DFT results

Bi2Cs3 (space group C2/c, no. 15)
functional: SevenNet-0 (machine-learned potential)
conventional cell volume: 1088 Å³
number of atoms in the cell: 20
volume per atom: 54.42 Å³